1. orthorhombic Y2W3O12 (Pbcn), (010) surface, ending in 2 O over 2 O, W and 2 W: r2SCAN meta-GGA surface energy 0.64 J/m2
2. tetragonal Zr₆CuAg (I4/mmm, no. 139): r2SCAN meta-GGA colour CIELAB (L*) 83, colour CIELAB (a*) 1, colour CIELAB (b*) 6, colour CIELAB (C*) 7
3. trigonal YAgSe₂ (P3̄m1, no. 164): HSE06 hybrid DFT theoretical smallest direct gap 2.442 eV, hole mass (harmonic mean over directions) 0.333 m_e, shear modulus (Hill average) 15.55 GPa, Young's modulus (Hill average) 42.78 GPa, elastic constant C11 100.6 GPa, elastic constant C12 42.03 GPa
4. orthorhombic Co₂Pd₆Ni (Fmmm, no. 69): GGA-PBEsol volume 13.3 Å³/atom
5. monoclinic Ag₂In₂Te₃S (C2, no. 5): r2SCAN+rVV10 vibrational free energy (50 K) 20 meV/atom, vibrational free energy (100 K) 12 meV/atom, vibrational free energy (200 K) -19 meV/atom, vibrational free energy (298 K) -60 meV/atom, vibrational free energy (600 K) -232 meV/atom, vibrational free energy (1000 K) -520 meV/atom
6. RbAuF6 (R-3m): PET-MAD-S 1.6 (machine-learned potential) shear modulus (Hill average) 9.74 GPa, Young's modulus (Hill average) 24.83 GPa, elastic constant C11 34.60 GPa, elastic constant C12 13.67 GPa, elastic constant C13 6.56 GPa, elastic constant C33 42.38 GPa
7. orthorhombic MgAgGa (Pmma, no. 51): r2SCAN meta-GGA interband ε2 (0.5 eV) 96, interband ε2 (0.75 eV) 55, interband ε2 (1 eV) 33, interband ε2 (1.25 eV) 20, interband ε2 (1.5 eV) 18, interband ε2 (2 eV) 25
8. tetragonal Zr₄CoZn (P4/mcc, no. 124): r2SCAN + SOC magnetic anisotropy constant -0.30 MJ/m³, magnetic anisotropy energy -0.22 meV per magnetic atom, spin magnetisation 0.05 T
9. tetragonal Mg₃NbRh₄ (I4/mmm, no. 139): r2SCAN meta-GGA nearest neighbours (Mg–Rh) 2.67 Å, nearest neighbours (Nb–Rh) 2.67 Å
10. Y4SnPSe2 (P2/m): r2SCAN+rVV10 unscreened plasma energy of free electrons 3.61 eV, least unscreened plasma energy over polarisations 3.52 eV, lowest plasmon 15.84 eV, sunlight absorbed by an opaque piece 63 %, daylight through a 10 nm film 47 %, width of hyperbolic range 0.00 eV
11. hexagonal Sc₄C₂SbS (P6̄m2, no. 187): r2SCAN meta-GGA mean interband ε2 from 800 to 2500 nm 15
12. rhombohedral lithium nitrate (R3̄c, no. 167), T = 300 K: r2SCAN meta-GGA frequency below which heat is carried (90%) 195 cm-1
13. hexagonal Sr₃Ga₄Al₂ (P6̄m2, no. 187): r2SCAN meta-GGA (remark: metallic, and in good metals electrons carry most of the heat) bulk over shear modulus 1.34, longitudinal sound speed 4.68 km/s, transverse sound speed 2.86 km/s, mean sound speed 3.16 km/s, Debye temperature 316 K, minimum lattice thermal conductivity 0.65 W/(m K)
14. orthorhombic BaNd₂Ti₃O₁₀ (Cmcm, no. 63): r2SCAN meta-GGA mean Bader charge (Ba) 1.63 e, mean Bader charge (Nd) 2.24 e, mean Bader charge (Ti) 2.32 e, mean Bader charge (O) -1.31 e
15. monoclinic Zn₂InVO₆ (C2/c, no. 15): HSE06 hybrid DFT theoretical band gap 4.05 eV
16. trigonal KNaTeBr₆ (P312, no. 149): r2SCAN+rVV10 energy above hull 42 meV/atom, cohesive energy 2.54 eV/atom, density 3.54 g/cm³, formation energy with spin-orbit coupling -1.040 eV/atom
17. orthorhombic Ta₃Pt₅ (Cmmm, no. 65): PET-OMat-S (machine-learned potential) formation energy -0.60 eV/atom
18. V3C2 (R-3c): r2SCAN meta-GGA elastic constant (C11) 432 GPa, elastic constant (C12) 214 GPa, elastic constant (C13) 176 GPa, elastic constant (C33) 466 GPa, elastic constant (C44) 147 GPa, elastic constant (C14) 9.1 GPa
19. tetragonal TiSb₂(110)/orthorhombic InSbS₃(001) junction: r2SCAN+rVV10 (remark: this method failed a lab check: work of separation) work of separation 0.88 J/m²
20. monoclinic CaAu₃Ge₂ (C2/m, no. 12): r2SCAN meta-GGA field gradient Vzz (Ca) 1.53 ×10²¹ V/m², field gradient's asymmetry (Ca) 0.18, quadrupole coupling size (Ca) 1.51 MHz, highest NQR line (Ca) 0.323 MHz
21. monoclinic Mo₂Se₃Te (Pm, no. 6), isolated sheet, 1 ML: rVV10 (remark: doubtful) surface electron affinity 5.23 eV
22. orthorhombic PS₂F (Pnna, no. 52): r2SCAN+rVV10 field gradient Vzz (P) -4.59 ×10²¹ V/m², field gradient's asymmetry (P) 0.83, field gradient Vzz (S) 17.4 ×10²¹ V/m², field gradient's asymmetry (S) 0.91, quadrupole coupling size (S) 29.3 MHz, highest NQR line (S) 16.5 MHz
23. rhombohedral CaPS₃ (R3̄, no. 148), uniaxial strain ∥ [11̄00]: +4.5%, transverse dimensions constant: PET-OMat-S+D3(BJ) (machine-learned potential) energy relative to the unstrained cell 9.592 meV/atom, uniaxial stress, positive in tension 2.926 GPa
24. amorphous (HfO₂)₀.₉₃(Lu₂O₃)₀.₀₇: r2SCAN+rVV10 (remark: a learned potential made the glass) Cahill-Pohl minimum thermal conductivity at 300 K 0.89 W/(m K), Cahill-Pohl minimum thermal conductivity at high temperature 0.98 W/(m K), longitudinal speed of sound 4.68 km/s, transverse speed of sound 2.41 km/s
25. Rb2IrAgH6 (P-3m1): r2SCAN meta-GGA electron effective mass 0.85 m_e
26. chalcopyrite CuAlS2 (I-42d), temperature: 900, carriers: electrons, doping: 19: r2SCAN meta-GGA longitudinal modulus, as AMSET was given it 140 GPa
27. cubic Ba₃Pd₄Cu₄ (I4̄3m, no. 217): r2SCAN meta-GGA absorption of a small sphere in water (400 to 700 nm) 19 μm²/μm³, absorption of a small sphere in water (700 to 1350 nm) 4.0 μm²/μm³
28. trigonal BaPdSeO₆ (P312, no. 149): r2SCAN shifted to the HSE06 gap refractive index at long wavelengths 2.15, electronic permittivity 4.64, refractive index at 589 nm 2.27, birefringence at long wavelengths 0.231, birefringence at 589 nm 0.293, Abbe number 13
29. Cr4Zn2CP (P-3m1): MVS (remark: doubtful) largest spin moment on one atom 2.551 μB
30. orthorhombic ScAlSe₃ (Pnma, no. 62): r2SCAN meta-GGA r2SCAN gap without the coupling 2.03 eV
31. orthorhombic Ti₆NbAl₅ (Cmmm, no. 65), +2.4% (010) biaxial strain, out-of-plane dimension fixed: PET-OMAD-S (machine-learned potential) energy relative to the unstrained cell 14.72 meV/atom, mean in-plane stress, positive in tension 5.813 GPa
32. tetragonal V₃Ni₂ (I4/mmm, no. 139), uniaxial strain ∥ [001]: +2%, transverse dimensions constant: PET-OMat-S (machine-learned potential) (remark: without LO-TO splitting) highest zone-center phonon 278 cm-1